Formula & Symmetry & Functional & Result \\
\hline
TbCu3FeTi3O12 & R-3 & r2SCAN+U & unit cell volume (hexagonal axes, Z = 3) 610.2 Å³; volume per atom 10.17 Å³ \\
ZrSHCl & R3m, #160 & LDA & conventional cell volume (hexagonal axes, 12 atoms) 192.0 Å³ \\
Pd$_{2}$PSb$_{2}$Br & P2$_{1}$, #4 & PBEsol & volume of the unit cell 247.6 Å³; number of formula units Z 2 \\
GaAsS4 & I-4 & HISS+SOC & conventional cell volume 288.6 Å³; number of atoms in the cell 12; volume per atom 24.05 Å³ \\
Mg2Ir5NiC2 & P4/mbm & PBE & unit cell volume 254.6 Å³; number of formula units Z 2 \\
V$_{2}$CrC$_{2}$ & I4/mmm, #139 & r2SCAN & unit-cell volume 103.0 Å³; number of formula units Z 2 \\
C15 HoRh$_{2}$ & - & MACE-MPA-0 (a learned potential that was trained on PBE), at its own relaxed structure and not DFT's & conventional cell volume 433.2 Å³; number of atoms in the cell 24; volume per atom 18.05 Å³ \\
W$_{2}$C$_{3}$ & Cmcm, #63 & PET-OMat-S (machine-learned potential) & unit-cell volume (Z = 4) 195.1 Å³; volume per atom 9.753 Å³ \\
Ba$_{3}$SrIr$_{2}$O$_{9}$ & P$\bar{3}$m1, #164 & r2SCAN & volume of the conventional unit cell (Z = 1) 236.8 Å³ \\
Nb$_{3}$B$_{3}$C & Cmcm, #63 & r2SCAN & cell volume V 293.4 Å³; number of atoms in the cell 28; volume per atom 10.48 Å³ \\
Y$_{4}$Hf$_{5}$N$_{10}$ & Cm, #8 & r2SCAN & volume of the conventional unit cell (38 atoms) 512.6 Å³ \\
BeHF & P$\bar{1}$, #2 & r2SCAN+rVV10 & unit cell volume (18 atoms) 181.4 Å³ \\
LiNO2 & Amm2 & vdW-DF3-opt2 & volume of the conventional unit cell 97.24 Å³; number of formula units Z 2 \\
AlB2Sb3 & P-6m2 & PBE+D3(BJ) & unit-cell volume (12 atoms) 263.0 Å³ \\
Sn$_{3}$SSe$_{2}$ & C2/m, #12 & r2SCAN & volume of the unit cell (12 atoms) 315.6 Å³ \\
Ta$_{3}$Nb$_{2}$C$_{5}$ & Immm, #71 & PET-MAD-S 1.6 (machine-learned potential) & unit cell volume (20 atoms) 223.6 Å³ \\